First-principles data

Compound & Symmetry & Functional & Remark & Result \\
\hline
Mg$_{2}$IrIn intermetallic & F$\bar{4}$3m, no. 216 & r²SCAN & - & unit cell volume 278.6 Å³; number of atoms in the cell 16; volume per atom 17.41 Å³ \\
Fe$_{2}$Co$_{7}$Mn intermetallic & P3m1, no. 156 & PET-OMat-S (machine-learned potential) & - & unit cell volume (Z = 1) 107.3 Å³ \\
orthorhombic perovskite NaOsO$_{3}$ & - & MACE-MPA-0 (machine-learned potential) & - & unit cell volume 222.1 Å³; number of formula units Z 4 \\
Ga$_{2}$Se$_{5}$ (gallium selenide) & I4/m, no. 87 & PET-MAD-S 1.6+D3(BJ) (machine-learned potential) & - & unit cell volume (14 atoms) 340.0 Å³ \\
NaSr$_{2}$AcTe$_{3}$Se & Pm, no. 6 & r²SCAN & - & unit cell volume (Z = 1) 284.3 Å³ \\
BaAg$_{2}$S$_{2}$ (barium silver sulfide) & P$\bar{3}$m1, no. 164 & HSEsol & - & unit cell volume (Z = 1) 115.8 Å³ \\
VNi$_{3}$Se$_{4}$ (vanadium nickel selenide) & P$\bar{4}$2m, no. 111 & HSEsol & - & unit cell volume 143.7 Å³; number of formula units Z 1 \\
Zr$_{3}$Ni$_{4}$BiAsSb$_{2}$ & I222, no. 23 & GAM & - & unit cell volume 446.7 Å³; number of atoms in the cell 22 \\
YbPo & Fm$\bar{3}$m, no. 225 & optB88-vdW & - & unit cell volume (Z = 4) 266.1 Å³ \\
Pt7Ge & Fm-3m & OFR2 & - & unit cell volume 483.4 Å³; number of formula units Z 4; volume per atom 15.11 Å³ \\
Nb$_{4}$Ru intermetallic & I4/m, no. 87 & GGA-PBEsol & - & unit cell volume 166.0 Å³; number of atoms in the cell 10; volume per atom 16.60 Å³ \\
BeCd$_{3}$Se$_{2}$Te$_{2}$ & Pmm2, no. 25 & rSCAN & - & unit cell volume (Z = 1) 229.4 Å³ \\
TiTaCSi & R3m, no. 160 & MACE-MPA-0 (machine-learned potential) & - & unit cell volume (hexagonal axes) 162.4 Å³; number of formula units Z 3; volume per atom 13.53 Å³ \\
ZrSiC2 & P63mc & GGA-PBEsol & - & unit cell volume (Z = 2) 104.9 Å³ \\
PbSiO$_{4}$ & I4$_{1}$md, no. 109 & GGA-PBEsol & - & unit cell volume 262.4 Å³; number of atoms in the cell 24 \\
Ti$_{4}$PdZn intermetallic & P4/mmm, no. 123 & r²SCAN & - & unit cell volume (6 atoms) 95.88 Å³ \\
Sc$_{4}$Mg$_{5}$Zr$_{4}$ intermetallic & I4/m, no. 87 & r²SCAN & - & unit cell volume (26 atoms) 610.7 Å³ \\
Ta3NbO5 & Cm & MACE-MPA-0 (machine-learned potential) & doubtful: it relaxed to a cell whose proportions differ from the given one's by over 8% & unit cell volume (18 atoms) 215.1 Å³ \\
LuHO & P4/nmm, no. 129 & r²SCAN & - & unit cell volume (6 atoms) 60.00 Å³; volume per atom 10.00 Å³ \\
CuAuClI & Pmm2, no. 25 & PET-OMat-S (machine-learned potential) & - & unit cell volume (4 atoms) 109.8 Å³ \\
RhPt2 & Immm & r²SCAN & - & unit cell volume (Z = 2) 89.52 Å³; volume per atom 14.92 Å³ \\
Y$_{3}$IrNi$_{2}$Al$_{3}$ intermetallic & P$\bar{6}$2m, no. 189 & r²SCAN & - & unit cell volume (9 atoms) 167.3 Å³; volume per atom 18.59 Å³ \\
K$_{2}$HgSiTe$_{4}$ & I$\bar{4}$2m, no. 121 & r²SCAN & - & unit cell volume (16 atoms) 540.9 Å³ \\
beta-Sn & I4$_{1}$/amd, no. 141 & PBEsol+SOC & - & unit cell volume (4 atoms) 107.9 Å³ \\